Calculated properties

We ran DFT (r2SCAN) on ABW-type AlRbSiO4 and found that its spontaneous polarisation is 2.7 μC/cm², its switching barrier upper bound is 8.0 meV/atom, its polar well depth upper bound is 8.0 meV/atom, its ideal switching field upper bound is 59.6 MV/cm and its non-polar reference's energy above the crystal is 8.0 meV/atom.
When In2Ca3O6 [No. 26] is calculated with DFT (r2SCAN), the spontaneous polarisation is 45.2 μC/cm², the switching barrier upper bound is 54.3 meV/atom, the polar well depth upper bound is 3.6 meV/atom, the ideal switching field upper bound is 58.7 MV/cm and the non-polar reference's energy above the crystal is 3.6 meV/atom.